| Crystal | Symmetry | System | Functional | Result |
|---|---|---|---|---|
| KPb | I41/acd | - | AMSET without the carriers' screening of phonons (r²SCAN's bands fitted to HSE06's, with spin-orbit coupling) | fraction of hole scattering due to polar phonons in the pure crystal at 600 K 97 %; ratio of the maximum p-type power factor along the best axis to the worst-axis power factor at the same carrier concentration (AMSET, 600 K) 1.5; (S²σ)_max for hole doping along the highest-PF axis (AMSET, T = 600 K) 3.1 μW/(cm K²); AMSET electrical conductivity at 600 K for a hole concentration of 10¹⁹ cm⁻³ 7 S/cm; hole mobility at p = 10¹⁹ cm⁻³ and 600 K (AMSET) 5 cm2/V·s |
| HgCd4Se5 | R3m | - | AMSET without the carriers' screening of phonons (r²SCAN's bands fitted to HSE06's, with spin-orbit coupling) | fraction of hole scattering due to polar phonons in the pure crystal at 600 K 91 %; ratio of the maximum p-type power factor along the best axis to the worst-axis power factor at the same carrier concentration (AMSET, 600 K) 2.2; (S²σ)_max for hole doping along the highest-PF axis (AMSET, T = 600 K) 5.5 μW/(cm K²); AMSET electrical conductivity at 600 K for a hole concentration of 10¹⁹ cm⁻³ 13 S/cm; hole mobility at p = 10¹⁹ cm⁻³ and 600 K (AMSET) 8 cm2/V·s |
| Ag2GeTe3 | Cmc2_1 | temperature: 600, bands: hse06, carriers: holes, doping: 19 | AMSET without the carriers' screening of phonons (r²SCAN's bands fitted to HSE06's, with spin-orbit coupling) | fraction of hole scattering due to polar phonons in the pure crystal at 600 K 85 %; intrinsic hole–polar-phonon scattering rate at 600 K 34.5 per ps; AMSET electrical conductivity at 600 K for a hole concentration of 10¹⁹ cm⁻³ 93 S/cm; p-type Seebeck coefficient S (10¹⁹ cm⁻³, 600 K, AMSET) 335 μV/K |